DFT results

r²SCAN+U predicts that a (1 0 0)-oriented surface of perovskite YTiO3 has an adsorption energy of CO on a metal or metalloid ion of -1.07 eV.